Simulation summary

r²SCAN+rVV10 predicts that BiMgTl [No. 62] has a nearest-neighbour bond length d(Mg–Bi) of 2.92 angstrom and a nearest-neighbour bond length d(Tl–Bi) of 3.42 angstrom.
r²SCAN predicts that La3Pt2Ga4 [C2/m] has a DOS at E<sub>F</sub> of 0.36 per eV per atom.
MS-B86bl predicts that MnPd2Li [Fm-3m] has a density of states within about 0.2 eV of the Fermi energy of 0.240 states/eV per atom, a Fermi-surface average of v<sub>F</sub> of 8.438 10⁵ m/s, a spin polarisation in the vicinity of the Fermi level of -2.48 % and a maximum site-projected spin moment of 4.087 Bohr magnetons.
r²SCAN gives AlCuHfNi [No. 216] an aluminum 3p occupation number per atom of 2.7 and a barycentre of the filled part of the Al 3p band referenced to the Fermi energy of -3.30 eV.
r²SCAN gives AlCTa<sub>2</sub> [No. 160] an interband contribution to ε<sub>2</sub> at 3 eV of 15 and an interband contribution to ε<sub>2</sub> at 5 eV of 9.4.
r²SCAN+rVV10 predicts that BiIMnSe<sub>2</sub> [No. 12] has a hole effective mass along the a axis of 0.60 m₀, a m*<sub>h</sub>,b of 0.74 m₀ and an effective mass of holes along c* of 3.9 m₀.
r²SCAN predicts that GdP<sub>2</sub>Ru<sub>2</sub> [No. 139] has a formation energy from the elements of -1.1 eV per atom.
r²SCAN shifted to the HSE06 gap predicts that olivine-type GeMg<sub>2</sub>Se<sub>4</sub> has a refractive index along the a axis at 589 nm of 2.58, a n (E ∥ b, λ = 589 nm) of 2.55 and a RI at 589 nm (along c) of 2.73.
r²SCAN gives Cs<sub>2</sub>F<sub>12</sub>KSc<sub>3</sub> [No. 166] an effective hole mass parallel to the ab plane of 31 m₀ and a hole effective mass along [001] of 9.8 m₀.
PET-OMat-S (machine-learned potential) predicts that Fe<sub>2</sub>Ga<sub>5</sub>Ti [No. 139] has a min. optical phonon freq. at Γ (imag. as negative) of 97.99 cm-1.
r²SCAN predicts that Tb3Si2O6Cl5 [C2/m] has a nearest-neighbour bond length d(Si–O) of 1.61 angstrom, a nearest-neighbour bond length d(Tb–O) of 2.23 angstrom and a nearest-neighbour bond length d(Tb–Cl) of 2.66 angstrom.
PBEsol predicts that P<sub>2</sub>TiY [No. 166] (remark: without LO-TO splitting) has a highest phonon wavenumber at q = 0 (without LO–TO splitting) of 354 cm-1.
r²SCAN+rVV10 with HSE06 band edges predicts that monolayer MoSe<sub>2</sub> stacked on monolayer HfNBr has a conduction band offset of MoSe<sub>2</sub> with respect to HfNBr of 0.205 eV.
r²SCAN predicts that ScSe<sub>4</sub>Y<sub>3</sub> [No. 65] has an average Bader charge of Y of 1.69 e, an average Bader charge of Sc of 1.56 e and an average Bader charge of Se of -1.65 e.
r²SCAN+rVV10 gives lithium metagermanate [No. 36] a B<sub>0</sub> of 79 GPa.
r²SCAN+rVV10 gives HgSe<sub>2</sub>Zn [No. 8] a nearest-neighbour bond length d(Zn–Se) of 2.43 angstrom and a nearest-neighbour bond length d(Hg–Se) of 2.65 angstrom.
HSE06 predicts that a Mo dopant on a Ta site (Mo<sub>Ta</sub>) in amorphous Ta<sub>2</sub>O<sub>5</sub> (mean over sites) (remark: this method missed its lab check; a learned potential made the glass) has an E<sub>vert</sub>(+1→0) referenced to the valence band maximum of 4.00 eV, an unrelaxed charge transition level, energy below E<sub>CBM</sub>, +1 → 0 in the +1 geometry of 0.88 eV, an E<sub>vert</sub>(0→+1) referenced to the valence band maximum of 1.74 eV, an unrelaxed charge transition level, energy below E<sub>CBM</sub>, 0 → +1 in the 0 geometry of 3.15 eV, an E<sub>vert</sub>(0→-1) referenced to the valence band maximum of 4.63 eV and an unrelaxed charge transition level, energy below E<sub>CBM</sub>, 0 → -1 in the 0 geometry of 0.25 eV.
r²SCAN and r²SCAN+rVV10 gives HgTe<sub>3</sub>Zn<sub>2</sub> [No. 9] (remark: signs depend on the cell's orientation) an ionic contribution to the Pockels coefficient r<sub>33</sub> of -2.26 pm/V, an ionic contribution to the Pockels coefficient r<sub>21</sub> of -1.51 pm/V, an ionic contribution to the Pockels coefficient r<sub>62</sub> of -1.06 pm/V, an ionic contribution to the Pockels coefficient r<sub>11</sub> of 0.78 pm/V, an ionic contribution to the Pockels coefficient r<sub>23</sub> of 1.36 pm/V and an ionic contribution to the Pockels coefficient r<sub>51</sub> of 0.95 pm/V.
r²SCAN gives AgLa<sub>5</sub>Sn<sub>2</sub> [No. 139] a CIELAB lightness L* of 81, a CIE 1976 a* coordinate of -2, a colour coordinate b* of 10 and a C* (CIELAB color) of 10.
r²SCAN gives Cr<sub>4</sub>CuMgSe<sub>8</sub> [No. 216] a C<sub>11</sub> of 102 GPa, a C<sub>12</sub> of 60.4 GPa and a C<sub>44</sub> of 24.1 GPa.
r²SCAN gives Co1 Na2 Se2 [No. 72] (at 300 K) a lattice heat conductivity of 1.3 W/m-K, an isotopically pure κ<sub>ph</sub> of 1.3 W/m-K, a lattice thermal conductivity κ<sub>L</sub> for 100 nm grains of 1.0 W/m-K, a lattice contribution to the thermal diffusivity of 0.76 mm²/s, a ρc_v of 1.73 MJ/(m³ K) and a mode-heat-capacity-weighted average anharmonic linewidth as a percentage of frequency of 4.4.
r²SCAN gives LiO<sub>6</sub>SbW [No. 60] a formation energy from the elements of -2.1 eV per atom.
HSE06 gives Ca<sub>3</sub>O<sub>14</sub>Sc<sub>3</sub>Sn<sub>2</sub>Ta [No. 150] (at 3 GPa) an effective mass of electrons of 0.55 m₀.
rev-vdW-DF2 gives nickel gallium sulfide [No. 12] (-4.5% biaxial strain in the (001) plane) a net spin moment of 0.0 μB per atom.